Simulation summary

At the optPBE-vdW level, ZrFeCoGa intermetallic (space group F4̄3m) shows a unit cell volume of 221.7 Å³, a number of atoms in the cell of 16 and a volume per atom of 13.85 Å³.
According to r²SCAN, NiIr2 (space group Immm) has a unit cell volume of 78.24 Å³ and a number of atoms in the cell of 6.